DFT results

| Crystal | Space group | Case | Theory | Remark | Energy to exchange two nearby atoms [eV] |
|---|---|---|---|---|---|
| Al2NiOTi3 | #227 | interchange of one Al atom and one Ni atom, charge: 0 | r2SCAN | - | 1.13 |
| CuIrO6Sr3 | #15 | interchange of one Cu atom and one Sr atom, charge: 0 | r2SCAN | ends as another defect, in which an exchanged atom lies far from the site that it was given | 1.68 |
| ordered Hg0.5Cd0.5Te | #160 | interchange of one Cd atom and one Hg atom, charge: 0 | r2SCAN+rVV10 | - | 0.01 |